Computed values

* TaPd6Sn (P4/mmm, no. 123): DFT-r2SCAN ΔE_hull 14 meV/atom, cohesive energy E_c 4.96 eV/atom, Fermi-level density of states 0.43 per eV per atom, γ_band 8.16 mJ/(mol K²), crystal density 12.46 g/cm3, E_form (SOC) -0.479 eV/atom
* CaMgAl (Pmmn, no. 59): DFT-r2SCAN ΔE_hull 70 meV/atom, cohesive energy E_c 2.64 eV/atom, Fermi-level density of states 0.40 per eV per atom, γ_band 2.82 mJ/(mol K²), crystal density 1.93 g/cm3
* Ni3Mn3S8 (R-3m): DFT-r2SCAN ΔE_hull 20 meV/atom, cohesive energy E_c 4.10 eV/atom, Fermi-level density of states 0.41 per eV per atom, γ_band 13.4 mJ/(mol K²), crystal density 4.41 g/cm3
* YbPdAl2 (Cmcm, no. 63): DFT-r2SCAN ΔE_hull 8 meV/atom, cohesive energy E_c 4.09 eV/atom, Fermi-level density of states 0.82 per eV per atom, γ_band 7.76 mJ/(mol K²), crystal density 7.29 g/cm3, E_form (SOC) -0.773 eV/atom
* Sr5YZn6 (Cmmm, no. 65): DFT-r2SCAN ΔE_hull 73 meV/atom, cohesive energy E_c 2.01 eV/atom, Fermi-level density of states 0.65 per eV per atom, γ_band 18.2 mJ/(mol K²), crystal density 4.56 g/cm3
* NaTeI4 (I-4m2, no. 119): r2SCAN+rVV10 ΔE_hull 36 meV/atom, cohesive energy E_c 2.11 eV/atom, Fermi-level density of states 0.16 per eV per atom, γ_band 2.28 mJ/(mol K²), crystal density 4.68 g/cm3, E_form (SOC) -0.535 eV/atom
* Ni6PdPt3 (P21/m): DFT-r2SCAN ΔE_hull 49 meV/atom, cohesive energy E_c 4.95 eV/atom, Fermi-level density of states 0.90 per eV per atom, γ_band 21.2 mJ/(mol K²), crystal density 13.65 g/cm3, E_form (SOC) -0.039 eV/atom
* HfPd7 (Fm-3m, no. 225): DFT-r2SCAN ΔE_hull 60 meV/atom, cohesive energy E_c 4.82 eV/atom, Fermi-level density of states 0.72 per eV per atom, γ_band 13.68 mJ/(mol K²), crystal density 12.46 g/cm3, E_form (SOC) -0.439 eV/atom
* Hf4W2C3P3 (C2/c, no. 15): DFT-r2SCAN ΔE_hull 57 meV/atom, cohesive energy E_c 7.10 eV/atom, Fermi-level density of states 0.25 per eV per atom, γ_band 7.1 mJ/(mol K²), crystal density 11.88 g/cm3, E_form (SOC) -0.892 eV/atom
* NdRu4B4 (I41/acd, no. 142): DFT-r2SCAN ΔE_hull 36 meV/atom, Fermi-level density of states 0.76 per eV per atom, γ_band 16.11 mJ/(mol K²), crystal density 9.24 g/cm3
* ordered Mg0.5Cd0.5 (Pmma, no. 51): DFT-r2SCAN ΔE_hull 0.0 meV/atom, cohesive energy E_c 1.50 eV/atom, Fermi-level density of states 0.27 per eV per atom, γ_band 0.63 mJ/(mol K²), crystal density 5.44 g/cm3
* TiMnSb (Pnma, no. 62): DFT-r2SCAN ΔE_hull 17 meV/atom, cohesive energy E_c 3.87 eV/atom, Fermi-level density of states 0.29 per eV per atom, γ_band 2.04 mJ/(mol K²), crystal density 6.78 g/cm3, E_form (SOC) -0.385 eV/atom
* Ca6Ga2NF (Fm-3m): DFT-r2SCAN ΔE_hull 10 meV/atom, cohesive energy E_c 3.52 eV/atom, Fermi-level density of states 0.66 per eV per atom, γ_band 15.6 mJ/(mol K²), crystal density 3.01 g/cm3
* K3TlCe3S8 (R-3m, no. 166): r2SCAN+rVV10 ΔE_hull 71 meV/atom, cohesive energy E_c 4.57 eV/atom, Fermi-level density of states 1.07 per eV per atom, γ_band 37.6 mJ/(mol K²), crystal density 3.89 g/cm3, E_form (SOC) -1.714 eV/atom
* LaAc4S5 (I4/m, no. 87): r2SCAN+rVV10 ΔE_hull 5 meV/atom, cohesive energy E_c 5.85 eV/atom, Fermi-level density of states 0.53 per eV per atom, γ_band 12.5 mJ/(mol K²), crystal density 7.29 g/cm3, E_form (SOC) -2.346 eV/atom
* BaPt2ZnAl (I-4m2, no. 119): DFT-r2SCAN ΔE_hull 46 meV/atom, cohesive energy E_c 4.53 eV/atom, Fermi-level density of states 0.42 per eV per atom, γ_band 4.95 mJ/(mol K²), crystal density 9.80 g/cm3, E_form (SOC) -0.807 eV/atom
* Ca2AuAs (Amm2, no. 38): r2SCAN+rVV10 ΔE_hull 65 meV/atom, cohesive energy E_c 3.90 eV/atom, Fermi-level density of states 0.19 per eV per atom, γ_band 1.76 mJ/(mol K²), crystal density 6.00 g/cm3, E_form (SOC) -1.076 eV/atom
* SrYZn2 (P4/mmm, no. 123): DFT-r2SCAN ΔE_hull 64 meV/atom, cohesive energy E_c 2.49 eV/atom, Fermi-level density of states 0.73 per eV per atom, γ_band 6.88 mJ/(mol K²), crystal density 4.98 g/cm3
* Ag3Zn2Ga4 (P3m1, no. 156): DFT-r2SCAN ΔE_hull 104 meV/atom, cohesive energy E_c 2.47 eV/atom, Fermi-level density of states 0.25 per eV per atom, γ_band 5.40 mJ/(mol K²), crystal density 7.99 g/cm3
* La2TiPd3Sn4 (P-4m2, no. 115): DFT-r2SCAN ΔE_hull 47 meV/atom, cohesive energy E_c 4.57 eV/atom, Fermi-level density of states 0.42 per eV per atom, γ_band 9.8 mJ/(mol K²), crystal density 8.05 g/cm3, E_form (SOC) -0.778 eV/atom
* C40 TaSi2 (P6222, no. 180): DFT-r2SCAN ΔE_hull 0.0 meV/atom, cohesive energy E_c 6.22 eV/atom, Fermi-level density of states 0.31 per eV per atom, γ_band 2.22 mJ/(mol K²), crystal density 9.11 g/cm3, E_form (SOC) -0.457 eV/atom; vs expt.: Sommerfeld coefficient 3.21 mJ/(mol K²) (low-temperature specific heat), density 9.1 g/cm³ (C40), formation enthalpy -27.9 kcal/mol (298 K)
* ZnPd2AuO6 (Cmmm, no. 65): DFT-r2SCAN ΔE_hull 34 meV/atom, cohesive energy E_c 3.65 eV/atom, Fermi-level density of states 0.12 per eV per atom, γ_band 2.8 mJ/(mol K²), crystal density 8.31 g/cm3, E_form (SOC) -0.647 eV/atom
* Mg6AgIn5 (Cmmm, no. 65): DFT-r2SCAN ΔE_hull 14 meV/atom, cohesive energy E_c 2.23 eV/atom, Fermi-level density of states 0.36 per eV per atom, γ_band 10.3 mJ/(mol K²), crystal density 5.24 g/cm3
* ScTa3Ru4 (Pmmm, no. 47): DFT-r2SCAN ΔE_hull 47 meV/atom, cohesive energy E_c 7.14 eV/atom, Fermi-level density of states 0.77 per eV per atom, γ_band 14.56 mJ/(mol K²), crystal density 13.02 g/cm3, E_form (SOC) -0.515 eV/atom